Calculated properties

When As₄Te₃ (space group C2/m) is calculated with SG4, the unit cell volume is 341.3 Å³, the number of formula units Z is 2 and the volume per atom is 24.38 Å³.
When RbFeRuAs2 (space group I-4m2) is calculated with r²SCAN, the cell volume V is 220.2 Å³ and the number of formula units Z is 2.
When face-centered cubic Co is calculated with WC, the cell volume is 41.87 Å³, the number of atoms in the cell is 4 and the volume per atom is 10.47 Å³.
We ran GGA-PBEsol on HfSe (space group P6₃/mmc) and found that its cell volume is 74.63 Å³, its number of formula units Z is 2 and its volume per atom is 18.66 Å³.
We ran r²SCAN on ordered Al₀.₂₅In₀.₅Ga₀.₂₅As (space group P4̄2m) and found that its unit cell volume is 204.0 Å³ and its number of atoms in the cell is 8.
We ran PET-OMAD-S (machine-learned potential) on InCu5 (space group Pm) and found that its cell volume is 78.21 Å³ and its number of atoms in the cell is 6.
When KLi₂CeBr₆ (space group R3) is calculated with r2SCAN+U, the unit cell volume (hexagonal axes) is 916.2 Å³ and the number of atoms in the cell is 30.
We ran PBE+D3(BJ) on ZrTiSe₃Te (space group Pm) and found that its unit cell volume is 141.3 Å³, its number of formula units Z is 1 and its volume per atom is 23.54 Å³.
We ran r²SCAN on Ba₂UMnO₆ (space group Fm3̄m) and found that its volume of the unit cell (40 atoms) is 604.0 Å³.
We ran PET-OMAD-S (machine-learned potential) on NbW₂Ge₃Si₃ (space group I4mm) and found that its volume of the conventional unit cell is 260.2 Å³ and its number of atoms in the cell is 18.
When antifluorite Li2Se (space group Fm-3m) is calculated with PET-OMAD-S (machine-learned potential), the unit cell volume (Z = 4) is 210.4 Å³.
We ran GGA-PBEsol on AgCuGa₂Se₄ (space group I4̄) and found that its conventional cell volume is 366.2 Å³ and its number of formula units Z is 2.
When ZrMg2Ga (space group I4/mmm) is calculated with OFR2, the unit-cell volume is 160.1 Å³ and the number of formula units Z is 2.
We ran BEEF-vdW on Na2S (space group Pnma) and found that its unit-cell volume (Z = 4) is 261.0 Å³ and its volume per atom is 21.75 Å³.
We ran r²SCAN on ordered Nb₃Se₀.₇₅S₀.₂₅ (space group Fm3̄) and found that its cell volume V is 1074 Å³ and its number of atoms in the cell is 64.
We ran HSE06+D3 on Ga₂TeS (space group C2/m) and found that its unit cell volume is 431.9 Å³ and its number of formula units Z is 4.
When GaNbO₄ (space group C2/m) is calculated with HSE, the unit cell volume is 297.1 Å³ and the number of atoms in the cell is 24.
When Rb3ScBr6 (space group R-3) is calculated with SevenNet-0 (machine-learned potential), the unit cell volume (hexagonal axes, Z = 3) is 1193 Å³ and the volume per atom is 39.77 Å³.
We ran PW91 on In2NS (space group R-3m) and found that its cell volume (hexagonal axes, Z = 3) is 213.4 Å³ and its volume per atom is 17.78 Å³.
We ran SevenNet-0 (machine-learned potential) on VFeBi (space group F4̄3m) and found that its volume of the conventional unit cell is 211.7 Å³ and its number of atoms in the cell is 12.
When CsCl-type AgSc is calculated with GGA-PBEsol, the unit cell volume (2 atoms) is 38.78 Å³.
We ran GGA-PBEsol on Al₅Sb₃Se₃ (space group Pmm2) and found that its unit-cell volume (11 atoms) is 308.1 Å³.
We ran GGA-PBEsol on NbIrCoAl (space group F-43m) and found that its volume of the unit cell is 225.5 Å³ and its number of formula units Z is 4.
We ran LDA on TlBr (space group Cmcm) and found that its unit-cell volume is 243.8 Å³ and its number of atoms in the cell is 8.
We ran r2SCAN+U+rVV10 on CeCo₂Cl₈ (space group C2/c) and found that its volume of the unit cell (44 atoms) is 1016 Å³.
We ran r²SCAN on FeBiO4 (space group I41/a) and found that its conventional cell volume is 293.4 Å³ and its number of atoms in the cell is 24.
When RbTl₂NbO₄ (space group Imm2) is calculated with r2SCAN+rVV10, the conventional cell volume is 349.6 Å³ and the number of atoms in the cell is 16.
When CrMo2C2 (space group R-3m) is calculated with r²SCAN, the volume of the conventional unit cell (hexagonal axes) is 166.5 Å³ and the number of atoms in the cell is 15.
When Li₂NiMn₂TiO₈ (space group C2/m) is calculated with r2SCAN+U, the unit cell volume (28 atoms) is 280.3 Å³.
We ran r²SCAN on Pb₄Zr₂Ta₂O₁₃ (space group P1) and found that its volume of the conventional unit cell (Z = 1) is 311.6 Å³.
When ordered Hg₀.₅Mg₀.₅S₀.₂₅Se₀.₇₅ (space group P3m1) is calculated with HSE, the unit cell volume is 215.7 Å³ and the number of atoms in the cell is 8.
We ran r²SCAN on TaVCoB₅ (space group Amm2) and found that its unit cell volume (Z = 4) is 266.2 Å³.